Compound & Space group & Method & Net magnetic moment [μB per formula unit] \\
\hline
NaZnAs & P4/nmm, #129 & HSEsol & 0.00 \\
Zr3In2Al & P4/mmm, #123 & r2SCAN+rVV10 & 0.00 \\